Calculations on Sc2S3O11 (P-1, triclinic) with r2SCAN yield a total magnetic moment per atom of 0.00 μ_B/atom.